Simulation summary

formula & symmetry & system & theory & remark & ΔE$_{sub}$ [eV] \\
\hline
HfTa5N6 & P-3m1 & P substituting for N (site 3 of 3), 1 in 24 & mBEEF & doubtful: it includes the strain energy of another functional's geometry & 2.30 \\